Simulation summary

When LaGa2 in P6/mmm (+2% uniaxial strain along [1-100], other dimensions held) is calculated with DFT (r2SCAN), the frequency of the lowest Γ-point optical mode (negative values denote imaginary frequencies) is 56.51 1/cm.

We ran DFT (r2SCAN) on La3SnC in Pm-3m and found that its CIELAB lightness L* is 71, its CIELAB a* is -2, its CIELAB yellow-blue coordinate b* is -3 and its chroma (C*_ab) is 4.

When AlGeTe2 in R-3m is calculated with MACE-MPA-0 (machine-learned potential), the frequency of the lowest Γ-point optical mode (negative values denote imaginary frequencies) is 25.89 1/cm.

We ran DFT (r2SCAN) on Sc6As5S in C2/m and found that its R at λ = 450 nm is 39 %, its R at λ = 550 nm is 40 %, its R at λ = 633 nm is 39 % and its R at λ = 650 nm is 38 %.